Within r2SCAN, glassy Co-Hf (10 at.% Hf, balance Co) (remark: a learned potential made the glass; some cells are partly ordered) is found to have a vibrational entropy (300 K) of 3.76 k_B per atom and a zero-point vibrational energy (ZPVE) of 34.5 meV atom⁻¹. amorphous Si24Ge16S44Se16 was studied in r2SCAN+rVV10 (remark: a learned potential made the glass), where its vibrational entropy (300 K) equals 3.64 k_B per atom and its zero-point vibrational energy (ZPVE) equals 45.9 meV atom⁻¹. Within r2SCAN+rVV10, hafnium magnesium zirconium oxynitride glass (Mg/(Hf+Mg+Zr) = 0.39, Zr/(Hf+Mg+Zr) = 0.16, N/(N+O) = 0.07) (remark: a learned potential made the glass) is found to have a vibrational entropy (300 K) of 2.29 k_B per atom and a zero-point vibrational energy (ZPVE) of 68.8 meV atom⁻¹. Ge0.06Te0.2Se0.74 glass was studied in r2SCAN+rVV10 (remark: a learned potential made the glass), where its vibrational entropy (300 K) equals 5.46 k_B per atom and its zero-point vibrational energy (ZPVE) equals 23.0 meV atom⁻¹. boron-nitrogen-hydrogen glass (46 at.% B, 46 at.% N and 8 at.% H, ρ = 2.975 g/cm³) was studied in r2SCAN+rVV10 (remark: a learned potential made the glass; the glass is under strong stress), where its vibrational entropy (300 K) equals 0.597 k_B per atom and its zero-point vibrational energy (ZPVE) equals 165 meV atom⁻¹. Within r2SCAN, glassy Ti-Al (50 at.% Al, balance Ti) (remark: a learned potential made the glass; some cells are partly ordered) is found to have a vibrational entropy (300 K) of 3.10 k_B per atom and a zero-point vibrational energy (ZPVE) of 43.9 meV atom⁻¹. glassy W0.7Si0.13B0.17 was studied in r2SCAN (remark: a learned potential made the glass), where its vibrational entropy (300 K) equals 3.61 k_B per atom and its zero-point vibrational energy (ZPVE) equals 44.0 meV atom⁻¹. Al0.69Si0.23Ca0.08O1.58 glass was studied in r2SCAN+rVV10 (remark: a learned potential made the glass), where its vibrational entropy (300 K) equals 1.66 k_B per atom and its zero-point vibrational energy (ZPVE) equals 92.7 meV atom⁻¹. Within r2SCAN, glassy W0.77Zr0.13B0.1 (remark: a learned potential made the glass) is found to have a vibrational entropy (300 K) of 4.20 k_B per atom and a zero-point vibrational energy (ZPVE) of 33.0 meV atom⁻¹. Within r2SCAN, glassy Al0.75Y0.133Ni0.117 (remark: a learned potential made the glass) is found to have a vibrational entropy (300 K) of 3.37 k_B per atom and a zero-point vibrational energy (ZPVE) of 40.5 meV atom⁻¹. Ge0.48Si0.16S0.36 glass was studied in r2SCAN+rVV10 (remark: a learned potential made the glass), where its vibrational entropy (300 K) equals 3.62 k_B per atom and its zero-point vibrational energy (ZPVE) equals 42.0 meV atom⁻¹. Within r2SCAN+rVV10, amorphous Si60Sr24Ca16 oxide (remark: a learned potential made the glass) is found to have a vibrational entropy (300 K) of 2.15 k_B per atom and a zero-point vibrational energy (ZPVE) of 87.2 meV atom⁻¹. Sn0.58In0.24Ga0.18Ox glass was studied in r2SCAN+rVV10 (remark: a learned potential made the glass), where its vibrational entropy (300 K) equals 2.43 k_B per atom and its zero-point vibrational energy (ZPVE) equals 67.4 meV atom⁻¹. Within r2SCAN+rVV10, B0.43Al0.32Si0.25O1.63 glass (remark: a learned potential made the glass; the cells have voids) is found to have a vibrational entropy (300 K) of 1.65 k_B per atom and a zero-point vibrational energy (ZPVE) of 111 meV atom⁻¹. Within r2SCAN, Zr0.5Al0.19N0.31 glass (remark: a learned potential made the glass) is found to have a vibrational entropy (300 K) of 2.93 k_B per atom and a zero-point vibrational energy (ZPVE) of 51.2 meV atom⁻¹. amorphous Ga23Sb7Te70 was studied in r2SCAN+rVV10 (remark: a learned potential made the glass), where its vibrational entropy (300 K) equals 5.63 k_B per atom and its zero-point vibrational energy (ZPVE) equals 20.0 meV atom⁻¹.